{"formula": "Fe7NiB4", "sg": "No. 38", "xc": "PBE", "unit cell volume (Z = 2) [Å³]": 215.6}
{"formula": "Pb3SnO2F4", "sg": "No. 11", "xc": "PBE", "unit cell volume [Å³]": 402.4, "number of formula units Z": 2}
{"formula": "MgZn3O4", "sg": "No. 6", "xc": "r2SCAN", "unit cell volume [Å³]": 189.4, "number of formula units Z": 2}
{"formula": "BaLaBiI8", "sg": "C2", "xc": "PBEsol", "unit cell volume [Å³]": 830.3, "number of atoms in the cell": 22}
{"formula": "dehydroxylated pyrophyllite (Al2Si4O11)", "sg": "No. 2", "xc": "r2SCAN+D3(BJ)", "unit cell volume [Å³]": 217.5, "number of atoms in the cell": 17, "volume per atom [Å³]": 12.79}
{"formula": "Na3Cl", "sg": "No. 123", "xc": "r2SCAN+rVV10", "unit cell volume (4 atoms) [Å³]": 115.9}
{"formula": "TaW2GeSi5", "sg": "No. 129", "xc": "r2SCAN", "unit cell volume (18 atoms) [Å³]": 252.2}
{"formula": "Sn2PbSeTe2", "sg": "No. 156", "xc": "PBEsol", "unit cell volume (6 atoms) [Å³]": 181.1}
{"formula": "LaPtInSi2", "sg": "No. 25", "xc": "PET-OMat-S (machine-learned potential)", "unit cell volume [Å³]": 205.5, "number of formula units Z": 2}
{"formula": "NiAs-type PtSn", "sg": "P63/mmc", "xc": "PET-OMat-S (machine-learned potential)", "unit cell volume (Z = 2) [Å³]": 83.20, "volume per atom [Å³]": 20.80}
{"formula": "LuNbSe4", "sg": "No. 15", "xc": "SevenNet-l3i5 (machine-learned potential)", "unit cell volume (Z = 4) [Å³]": 587.3}
{"formula": "WNi2", "sg": "No. 63", "xc": "HISS", "unit cell volume (12 atoms) [Å³]": 142.1, "volume per atom [Å³]": 11.84}